Simulation summary

Calculations on monoclinic TiPt2Se5Te in Cm, No. 8 (using the ZrPt2Se5Te cell parameters) with HSE06 yield a computed electronic band gap of 0.71 eV.
Calculations on orthorhombic Y3Cu6Ga5 in Immm, No. 71 with r²SCAN yield an average QTAIM charge of Y of 1.67 e, an average QTAIM charge of Cu of -0.47 e and an average QTAIM charge of Ga of -0.43 e.
Calculations on a neutral N vacancy in hexagonal TiNbN2 in P6_3/mmc, No. 194 (nitrogen chemical potential at its upper limit) with r²SCAN yield a defect formation enthalpy ΔHf of 2.53 eV.
With a hydrogen-like model (on r2SCAN+rVV10's band mass), we obtain for a Sc atom occupying a Hf lattice site in monoclinic Hf2SnO5 in P2_1/c, No. 14 (remark: a hydrogen-like estimate) an acceptor transition level of the defect above the valence band maximum (HSE06) of 0.06 eV and a deepest defect level from the nearest band edge (HSE06) of 0.06 eV.
Calculations on monoclinic Cu2HgSnTe2Se2 in C2, No. 5 with r2SCAN+SOC (remark: The undoped crystal's own electrons and holes change the coefficient by 10 μV/K or more up to 10¹⁹ per cm³ at 300 K, up to 10²⁰ at 600 K and up to 10²⁰ at 900 K, and the second set's often at heavier doping and lower temperature too. Those values, of which some even have their sign reversed, hang on the overlap, and on giving electrons and holes the same relaxation time. r2SCAN can close a real gap. HSE06 gives these bands a gap of 0.27 eV) yield an electrical conductivity divided by relaxation time (undoped, third-best conducting axis, 300 K) of 1.7 ×10¹⁸ per Ω m s, an electrical conductivity divided by relaxation time (undoped, third-best conducting axis, 600 K) of 4.1 ×10¹⁸ per Ω m s and an electrical conductivity divided by relaxation time (undoped, third-best conducting axis, 900 K) of 7.2 ×10¹⁸ per Ω m s.
With r²SCAN, we obtain for tetragonal Ca4YMg5 in P4/mmm, No. 123 a cell volume per atom of 30.6 Å³ per atom.
With r²SCAN, we obtain for orthorhombic ZrMnSi2 in Immm, No. 71 a reflectance (λ = 450 nm) of 47 %, a reflectance (λ = 550 nm) of 49 %, a reflectance (λ = 633 nm) of 50 % and a reflectance (λ = 650 nm) of 50 %.
Calculations on orthorhombic Li3SbSe4 in Pna2_1, No. 33 with r2SCAN+rVV10 yield a cell volume per atom of 24.7 Å³ per atom.
With GGA-PBEsol, we obtain for trigonal CoNi3Pd2 in P3m1, No. 156 a mass per unit volume of 10.35 g cm⁻³, an average nearest-neighbor distance of 2.482 Å, an a of 2.583 Å, a unit cell dimension c of 12.44 Å and an average distance from the Pd site to its 12 nearest neighbors of 2.646 Å.
With rev-vdW-DF2, we obtain for a Pb atom occupying a Si lattice site in 1T-silicon ditelluride (on 1 of 9 sublattice sites) a substitutional energy of 0.27 eV.
With r2SCAN with HSE06 band edges, we obtain for In vacancy in In2AlN3 in Cmc21 (remark: further charges may be stable) an E_ZPL (electron capture, initial charge +3) of 1.14 eV, a lattice relaxation energy for electron capture by the +3 charge state of 0.83 eV, an average phonon energy ⟨ħω⟩ for electron trapping at a defect of charge +3 of 50 meV and a classical barrier for electron capture by multiphonon emission at a center of charge +3 of 0.03 eV.
Calculations on CuP4Se3I in Cmce with r2SCAN+rVV10 yield a NN P–P separation of 2.22 Å, a minimum Cu–P interatomic distance of 2.24 Å, a minimum P–Se interatomic distance of 2.24 Å and a minimum Cu–I interatomic distance of 2.62 Å.